DFT results

| Compound | Symmetry | Theory | Remark | Result | lab value |
|---|---|---|---|---|---|
| amorphous Ta58Zr42 oxide | - | r2SCAN+rVV10 | a learned potential made the glass | vibrational entropy S_vib at 300 K 2.38 k_B per atom; phonon zero-point energy 70.5 meV atom⁻¹ | - |
| Y5ZrAs6 | C2/m | r2SCAN | - | hull distance 7 meV atom⁻¹; crystal binding energy relative to isolated atoms 5.35 eV atom⁻¹; density of states at the Fermi level 0.18 per eV per atom; bare linear specific-heat coefficient γb 5.0 mJ/(mol K²); calculated density 5.74 g cm⁻³ | - |
| SnAuAg2 | I-4m2, No. 119 | r2SCAN | - | hull distance 57 meV atom⁻¹; crystal binding energy relative to isolated atoms 3.12 eV atom⁻¹; density of states at the Fermi level 0.20 per eV per atom; bare linear specific-heat coefficient γb 1.92 mJ/(mol K²); calculated density 11.65 g cm⁻³; SOC-corrected formation energy -0.009 eV atom⁻¹ | - |
| NbScC2 | P63/mmc, No. 194 | r2SCAN | - | hull distance 118 meV atom⁻¹; crystal binding energy relative to isolated atoms 7.05 eV atom⁻¹; density of states at the Fermi level 0.16 per eV per atom; bare linear specific-heat coefficient γb 1.52 mJ/(mol K²); calculated density 5.71 g cm⁻³ | - |
| Be2Co3Tm | P6/mmm, No. 191 | r2SCAN, harmonic, at constant volume | - | r²SCAN-calculated harmonic lattice heat capacity Cv at 298 K 126.6 J/(mol K) | - |
| Y2RuPt | P4/mmm | r2SCAN | - | hull distance 0.0 meV atom⁻¹; crystal binding energy relative to isolated atoms 5.90 eV atom⁻¹; density of states at the Fermi level 0.25 per eV per atom; bare linear specific-heat coefficient γb 2.40 mJ/(mol K²); calculated density 9.72 g cm⁻³; SOC-corrected formation energy -0.830 eV atom⁻¹ | - |
| In2Ni6C | Fm-3m, No. 225 | r2SCAN | - | hull distance 0.0 meV atom⁻¹; crystal binding energy relative to isolated atoms 4.59 eV atom⁻¹; density of states at the Fermi level 0.76 per eV per atom; bare linear specific-heat coefficient γb 16.02 mJ/(mol K²); calculated density 9.28 g cm⁻³ | - |
| gamma-TiAl | P4/mmm | r2SCAN | - | lowest zone-center optical phonon frequency (negative if imaginary) 278.8 cm⁻¹; orientation-averaged linear thermal expansion coefficient αL(300 K) 8.648 ppm/K; thermodynamic Grüneisen parameter γth at 300 K 1.348; Cp at 300 K 45.74 J/(mol K); entropy at 298.15 K 47.14 J/(mol K) | TiAl (δ): standard entropy = 52.3 J/(mol K) (298 K); TiAl (γ, P4/mmm): linear thermal expansion coefficient = 11 10⁻⁶/K (polycrystal, 300 K) |